Q: What does DFT-r2SCAN give for a neutral Si vacancy in C40 VSi2 (space group P6222) (Si-rich)?
A: The E_f (unrelaxed) is 2.66 eV.

Q: What does DFT-r2SCAN give for a neutral arsenic vacancy in CuAu-ordered GaAs0.5P0.5 (As-rich)?
A: The E_f (unrelaxed) is 4.27 eV and the net magnetic moment change Δμ is 1 μB.

Task: estimate the DFT-r2SCAN result for a neutral nickel vacancy in Ga2NiSc (space group Cmcm) (Ni-rich).
Answer: E_f (unrelaxed) 1.83 eV and net magnetic moment change Δμ 0.0 μB

Q: What does DFT-r2SCAN give for a neutral strontium vacancy in Bi6O20P4Sr (space group P-1) (Sr-rich)?
A: The E_f (unrelaxed) is 11.68 eV and the net magnetic moment change Δμ is 1.9 μB.

Q: What does DFT-r2SCAN give for a neutral O vacancy in Zn2SiO4 (space group I-42d) (O-rich)?
A: The E_f (unrelaxed) is 5.81 eV and the net magnetic moment change Δμ is 0.0 μB.

Q: What does DFT-r2SCAN give for a neutral oxygen vacancy in O7TaY3 (space group C222_1) (4b lattice site, (x, y, z) = (0, 0.43, 0.25), O-rich chemical potential limit)?
A: The E_f (unrelaxed) is 6.63 eV and the net magnetic moment change Δμ is 0.0 μB.